crystal & symmetry & functional & result \\
\hline
Tl₃SbS₄ & P1̄ & r²SCAN+rVV10 & mean electron mass 0.40 m_e \\
NaLaO2 & R-3m & r²SCAN, of the electrons alone, at long wavelengths & refractive index 1.892; birefringence 0.235 \\